Computed values

[derived from HSE06, and from the study of self-trapping (r²SCAN, with the carrier's self-interaction removed), with any spin-orbit correction] ordered Hf₀.₇₅Zr₀.₂₅O₂ in P1: calculated band gap, with any spin-orbit shift, less the depth of the self-trapped electron's level = 4.41 eV
[derived from HSE06, and from the study of self-trapping (r²SCAN, with the carrier's self-interaction removed), with any spin-orbit correction] ilmenite-type LiNbO3 in R-3: calculated band gap, with any spin-orbit shift, less the depth of the self-trapped electron's level = 3.51 eV
[derived from HSE06, and from the study of self-trapping (r²SCAN, with the carrier's self-interaction removed), with any spin-orbit correction] SrBa₂TeO₆ in R-3: calculated band gap, with any spin-orbit shift, less the depth of the self-trapped electron's level = 2.95 eV